First-principles data

Nb-W-Al compound NbW₂Al₆ (C222, No. 21) by PET-MAD-S 1.6 (machine-learned potential) -> volume of the unit cell (18 atoms) 280.8 Å³, volume per atom 15.60 Å³
NiMn2Ti3(PO4)6 (R3) by r2SCAN+U -> volume of the unit cell (hexagonal axes) 1331 Å³, number of formula units Z 3, volume per atom 12.32 Å³